Q: What does GFN1-xTB (tight binding) give for Ga7SbAs8 (space group Pm)?
A: The volume of the unit cell is 395.3 Å³ and the number of formula units Z is 1.